Calculated properties

Crystal  Symmetry  System  Theory  Remark  Result
Mn₃Nb₆O₁₁  P3̄m1, #164  temperature: 300, grain: 50  Boltzmann equation in PET-OMat, on a structure that the potential relaxed and DFT didn't  without scattering by spins  average lattice thermal conductivity at room temperature from the Boltzmann transport equation with a machine-learned potential 10.62 W/(m·K); largest eigenvalue of the κl tensor at room temperature (MLIP + BTE) 11.03 W/(m·K); MLIP-BTE phonon thermal conductivity at room temperature, minimised over all directions 9.80 W/(m·K); ratio of maximum to minimum directional lattice thermal conductivity at room temperature from the Boltzmann transport equation with a machine learning interatomic potential 1.13; orientation-averaged phonon thermal conductivity at room temperature excluding phonon-isotope scattering (BTE with MLIP force constants) 10.70 W/(m·K); 300 K lattice thermal conductivity (LTC) along a from the Peierls–Boltzmann equation using a machine-learned potential 11.03 W/(m·K)
C₁₂H₈N₄S₄Zn  C2/c, #15  -  r2SCAN+rVV10  -  effective hole mass along a direction 6° from the a axis 8.5 mₑ; hole effective mass along the b axis 26 mₑ
RbK₄CuAs₂  P6₃/mmc, #194  -  r2SCAN+rVV10  -  valence-band separation Ev1 − Ev2 0.00 eV
MgZn₅S₅Se  P3m1, #156  -  GGA-PBEsol  -  lowest optical phonon frequency at Γ (imaginary shown as negative) 34.38 cm⁻¹; mean high-frequency relative permittivity 5.931; isotropic average of the lattice thermal conductivity tensor at room temperature 12.49 W/(m·K); lattice thermal conductivity κ⊥ (normal to c) at room temperature 14.69 W/(m·K); average lattice thermal conductivity of the isotopically pure crystal at room temperature 13.03 W/(m·K); n_avg (long-wavelength limit, mean over directions) 2.435